Task: estimate the r2SCAN result for half-Heusler SnPtZr (at a temperature of 300 K).
Answer: frequency below which heat is carried in 100 nm grains (50%) 85 cm-1 and frequency below which heat is carried in 100 nm grains (90%) 153 cm-1

Task: estimate the DD-RSH-CAM result for N vacancy in SrSi6N8 (Imm2) (site 4c at 0.21 0 0.56) (remark: further charges may be stable).
Answer: transition level above valence band (+2/+1) 0.77 eV, transition level below conduction band (+2/+1) 4.63 eV, transition level above valence band (+1/0) 4.07 eV, transition level below conduction band (+1/0) 1.33 eV, transition level above valence band (0/-1) 4.42 eV and transition level below conduction band (0/-1) 0.97 eV

Q: What does HSE06 give for a vacancy–aluminum defect pair (V$_{\mathrm{Zn}}$–Al$_{\mathrm{Zn}}$) in zincblende ZnS (#216)?
A: The metastable transition level above valence band (0/-1) is 0.55 eV and the metastable transition level below conduction band (0/-1) is 2.82 eV.

Task: estimate the HSE06 result for BiCsS$_{2}$ (#160).
Answer: mean electron mass 0.25 electron masses

Task: estimate the HSE06 result for zircon-type CrLuO$_{4}$ (spins antiparallel between neighbouring (001) planes).
Answer: largest spin moment on one atom 0.998 μB

Q: What does r²SCAN+rVV10 give for CrCe$_{2}$K$_{2}$Se$_{6}$ (#12)?
A: The magnetisation is 0.14 T and the spin polarisation at Fermi level is 100 %.

Task: estimate the PBEsol result for AgSr$_{2}$P (#166).
Answer: lowest optical phonon at the zone centre (negative if imaginary) 65.11 cm⁻¹

Task: estimate the r²SCAN+U result for the (110) surface of BaMo(PO4)2 (P-1) (ending in O over O, from the bulk band edges).
Answer: surface ionization energy 6.74 eV

Q: What does HSE06 give for Sc$_{3}$CSeF (#11)?
A: The calculated band gap is 0.00 eV.

Task: estimate the vdW-DF2 result for AuCs$_{2}$F (#166).
Answer: hole mass (harmonic mean over directions) 2.634 m_e, shear modulus (Hill average) 7.20 GPa, Young's modulus (Hill average) 19.29 GPa, elastic constant C11 27.65 GPa and elastic constant C12 14.13 GPa

Q: What does r²SCAN+rVV10 give for Ti(10$\bar{1}$1) (P6$_{3}$/mmc) deposited on LaAlO$_{3}$(11$\bar{2}$0) (R$\bar{3}$c)?
A: The shortest distance across is 2.05 Å and the interface dipole is 0.867 eV.

Task: estimate the r²SCAN+U+rVV10 result for VNaBr$_{4}$ (#2).
Answer: other spins edge below the valence band top 0.40 eV and other spins edge above the conduction band bottom 1.30 eV

Q: What does non-SCC DFTB (tight binding) give for SiC (#156) (uniaxially strained by -3% along [11$\bar{2}$0])?
A: The lowest optical phonon at the zone centre (negative if imaginary) is 175.3 cm⁻¹.

Task: estimate the r2SCAN result for AuAgY$_{2}$O$_{4}$ (#187).
Answer: electronic permittivity 4.87, ionic permittivity 5.58, refractive index 2.21, birefringence 0.087, reflectance below the gap 0.142 and electronic polarisability 17.7 Å³ per formula unit

Task: estimate the r2SCAN result for ZnIrMgSi (#164).
Answer: nearest neighbours (Ir–Si) 2.37 Å, nearest neighbours (Zn–Zn) 2.65 Å and nearest neighbours (Mg–Ir) 2.77 Å

Q: What does PBEsol give for Ru$_{2}$VTiN$_{2}$ (#44)?
A: The lowest optical phonon at the zone centre (negative if imaginary) is 29.34 cm⁻¹.

Q: What does r²SCAN+U give for SrLa2Co3O9 (P-1)?
A: The energy above hull is 10 meV/atom and the density is 6.68 g/cm³.

Q: What does HSE06 give for VW$_{3}$GeSi$_{7}$ (#99)?
A: The calculated band gap is 0.00 eV.

Q: What does r2SCAN give for Ba$_{2}$N (#166) (spin-orbit: if heavy)?
A: The resistivity at 300 K of a square wire 8 nm wide in r2SCAN, with any correction for spin-orbit coupling is 69.5 μΩ cm.

Q: What does r2SCAN give for Mo$_{60}$W$_{40}$ metallic glass (remark: a learned potential made the glass; some cells are partly ordered; this method failed its lab check)?
A: The total thermal conductivity (600 K) is 14.3 W/(m K).

Task: estimate the r2SCAN result for Ti6Ge2Sb (P-62m).
Answer: width of hyperbolic range 0.00 eV and mean interband ε2 from 800 to 2500 nm 40

Q: What does r²SCAN with spin–orbit coupling give for Pd$_{3}$Cu$_{2}$O$_{8}$ (#12)?
A: The orbital moments (spins along b, Cu) is 0.028 μB and the orbital moments (spins along [1 0 0.90], Cu) is 0.034 μB.

Task: estimate the HSE06 result for a nitrogen–gallium defect pair (N$_{\mathrm{O}}$–Ga$_{\mathrm{Ge}}$) in rutile GeO$_{2}$ (remark: shallow levels aren't counted).
Answer: lowest stable charge -2 e

Q: What does r2SCAN give for PdAu6Zn2 (C2/m)?
A: The field gradient Vzz (Pd) is -5.30 ×10²¹ V/m², the field gradient's asymmetry (Pd) is 0.40, the quadrupole coupling size (Pd) is 84.6 MHz, the highest NQR line (Pd) is 24.7 MHz, the field gradient Vzz (Zn) is -1.51 ×10²¹ V/m² and the field gradient's asymmetry (Zn) is 0.57.